First-principles data

Q: What does r²SCAN give for GaAg2BO4 (space group Pc)?
A: The cell volume V (Z = 2) is 181.3 Å³.

Task: estimate the r²SCAN result for SnIn2MgN4 (space group I-42m).
Answer: conventional cell volume (Z = 2) 236.3 Å³

Q: What does SCAN give for TiBr4 (space group Pa-3)?
A: The conventional cell volume is 1460 Å³, the number of atoms in the cell is 40 and the volume per atom is 36.49 Å³.

Q: What does r²SCAN+U give for VMgSrO5 (space group P212121)?
A: The cell volume (32 atoms) is 416.3 Å³.

Task: estimate the MACE-MPA-0 (machine-learned potential) result for NbV4W (space group F-43m).
Answer: volume of the unit cell 355.5 Å³ and number of atoms in the cell 24

Task: estimate the HSE03 result for BeLi2GeSe4 (space group I-4).
Answer: cell volume V (Z = 2) 345.3 Å³ and volume per atom 21.58 Å³

Task: estimate the r²SCAN result for TiGeSb (space group P4/nmm).
Answer: unit cell volume (6 atoms) 112.9 Å³

Task: estimate the r²SCAN result for La3NiWO6S3 (space group P63/m).
Answer: unit-cell volume (28 atoms) 424.2 Å³ and volume per atom 15.15 Å³

Q: What does r²SCAN+U give for Cu2NiTiO4 (space group P2/m)?
A: The volume of the unit cell (8 atoms) is 89.68 Å³.

Task: estimate the PBEsol result for TiAgAl2 (space group P4/mmm).
Answer: conventional cell volume 63.37 Å³ and number of formula units Z 1

Task: estimate the PBE+D3 result for rock-salt BaS (space group Fm-3m).
Answer: unit cell volume (8 atoms) 257.3 Å³

Task: estimate the PBE result for V3MoO6 (space group R3) (remark: doubtful).
Answer: unit-cell volume (hexagonal axes) 303.1 Å³ and number of formula units Z 3

Q: What does r²SCAN+rVV10 give for AlZrMoS5 (space group Pca21)?
A: The unit cell volume is 666.2 Å³, the number of formula units Z is 4 and the volume per atom is 20.82 Å³.

Q: What does PET-OMAD-S (machine-learned potential) give for OsTi (space group R-3m)?
A: The volume of the unit cell (hexagonal axes) is 86.02 Å³ and the number of atoms in the cell is 6.

Task: estimate the HSEsol result for MgO2 (space group Pa-3).
Answer: unit cell volume (Z = 4) 110.3 Å³

Q: What does PBEsol give for AlInB2O6 (space group R-3)?
A: The unit cell volume (hexagonal axes) is 274.7 Å³ and the number of formula units Z is 3.

Q: What does r²SCAN give for Al2YSi2 (space group P-3m1)?
A: The cell volume is 100.1 Å³ and the number of atoms in the cell is 5.

Q: What does r²SCAN+rVV10 give for Cd3Pr2Sb4 (space group P21/m)?
A: The unit cell volume (Z = 2) is 549.9 Å³ and the volume per atom is 30.55 Å³.

Q: What does PBEsol give for AuMg2BaSi (space group I4mm)?
A: The volume of the conventional unit cell is 238.3 Å³ and the number of atoms in the cell is 10.

Q: What does HISS give for Co2HfBGe (space group I4mm)?
A: The cell volume V (10 atoms) is 118.0 Å³ and the volume per atom is 11.80 Å³.

Task: estimate the SevenNet-l3i5 (machine-learned potential) result for Ni3Sc2Ca (space group P4/mmm).
Answer: volume of the conventional unit cell (6 atoms) 105.4 Å³

Q: What does Stillinger-Weber (force field) give for HgCd3SeTe3 (space group P3m1)?
A: The volume of the unit cell is 258.0 Å³ and the number of formula units Z is 1.

Task: estimate the r²SCAN result for ZnTe (space group R3m).
Answer: unit cell volume (hexagonal axes) 514.4 Å³ and number of formula units Z 9

Task: estimate the r²SCAN result for Au4Pt23Mg7 (space group Cmmm).
Answer: unit cell volume 1050 Å³ and number of formula units Z 2

Task: estimate the PBEsol result for AlGa4InN6 (space group P3m1).
Answer: volume of the conventional unit cell 142.4 Å³ and number of formula units Z 1

Q: What does rSCAN give for A15 AlNb3 (space group Pm-3n)?
A: The unit-cell volume is 138.6 Å³ and the number of atoms in the cell is 8.

Task: estimate the PBEsol result for NbMo2Al12 (space group Cm).
Answer: volume of the conventional unit cell (30 atoms) 483.2 Å³

Q: What does r²SCAN give for AuBa2N (space group R3m)?
A: The unit-cell volume (hexagonal axes, 12 atoms) is 336.9 Å³.

Task: estimate the OFR2 result for InTi2N MAX phase.
Answer: unit cell volume 113.0 Å³, number of formula units Z 2 and volume per atom 14.12 Å³

Task: estimate the CHGNet 0.3.0 (machine-learned potential) result for Na2CoNiO4 (space group P-3m1).
Answer: volume of the unit cell (Z = 1) 84.46 Å³

Task: estimate the r²SCAN result for Ti2NbAl (space group Cmcm).
Answer: conventional cell volume (16 atoms) 268.0 Å³

Task: estimate the r²SCAN result for NbLa2AsO8 (space group I-4m2).
Answer: cell volume V (Z = 2) 378.8 Å³